Calculations on RhCo [P$\bar{3}$m1] with PET-OMat-S (machine-learned potential) yield a volume of the conventional unit cell (4 atoms) of 50.76 Å³ and a volume per atom of 12.69 Å³.

With PBE, we obtain for Ruddlesden–Popper Ta$_2$SrLi$_2$O$_7$ [I4/mmm] a volume of the conventional unit cell of 292.1 Å³, a number of formula units Z of 2 and a volume per atom of 12.17 Å³.

With PET-MAD-S 1.6 (machine-learned potential), we obtain for LiLaW$_{2}$Se$_{8}$ [I$\bar{4}$] a volume of the conventional unit cell (Z = 2) of 650.6 Å³ and a volume per atom of 27.11 Å³.

With PBE, we obtain for γ-zirconium monohydride a volume of the conventional unit cell (4 atoms) of 52.41 Å³ and a volume per atom of 13.10 Å³.

Calculations on Ni$_3$Fe$_8$Mn [Pmmm] with MEAM (force field) yield a volume of the conventional unit cell of 140.3 Å³ and a number of formula units Z of 1.

Calculations on HgAg$_2$GeO$_2$Te$_2$ [C2] with HSE06 yield a volume of the conventional unit cell (Z = 2) of 350.6 Å³ and a volume per atom of 21.91 Å³.

With r²SCAN, we obtain for PtNi$_3$Ca$_2$Sb$_4$ [P$\bar{4}$m2] a volume of the conventional unit cell of 203.6 Å³ and a number of formula units Z of 1.

With MS1, we obtain for In2PAs [R3m] a volume of the conventional unit cell (hexagonal axes, 24 atoms) of 657.5 Å³.